DFT results

Q: What does r2SCAN give for A15 Ti3Ir?
A: The density of states within about 0.2 eV of the Fermi energy is 1.249 states/eV per atom.

Task: estimate the r2SCAN result for ordered Nb2CSe0.5S0.5Te (Cm) ((100) biaxial strain, ε = +1%) (remark: doubtful).
Answer: density of states within about 0.2 eV of the Fermi energy 0.175 states/eV per atom